With GGA-PBE, we obtain for Hf2TiZrO8 (space group P-42m, #111) a unit cell volume of 132.0 Å³, a number of atoms in the cell of 12 and a volume per atom of 11.00 Å³. With HSE06+D3, we obtain for CsGaS2-mC16 (space group C2/c) a unit cell volume (16 atoms) of 469.3 Å³. With GGA-PBE, we obtain for YAgOTe (space group P3m1) a conventional cell volume of 93.95 Å³, a number of formula units Z of 1 and a volume per atom of 23.49 Å³. With r2SCAN meta-GGA, we obtain for YHf2Ir2 (space group Fmmm) a volume of the conventional unit cell of 433.0 Å³ and a number of formula units Z of 4. With r2SCAN meta-GGA, we obtain for Pb5SnSe3S3 (space group P4/mmm, #123) a unit cell volume (12 atoms) of 333.1 Å³. Calculations on CaCdAl4Ge2 (space group R-3m, #166) with GGA-PBEsol yield a volume of the conventional unit cell (hexagonal axes, 24 atoms) of 502.6 Å³. With r2SCAN+U, we obtain for Rb2HgNiF6 (space group Fm-3m, #225) a conventional cell volume of 633.2 Å³ and a number of atoms in the cell of 40. Calculations on Cu2AsO4 (space group I41/amd, #141) with r2SCAN+U yield a cell volume of 310.8 Å³ and a number of formula units Z of 4.